compound & space group & case & functional & result \\
\hline
AlB2P2As & Imm2 & - & DFT-HSE06 & distance from B to its farthest first-shell neighbor 2.084 Å \\
monoclinic Sr$_{2}$PbB$_{3}$P$_{3}$O$_{15}$ & C2, #5 & ε_[100] = +3%, uniaxial & DFT-r2SCAN & distance from B to its farthest first-shell neighbor 1.525 Å; mean transverse strain ε$_{trans}$ -0.676 % \\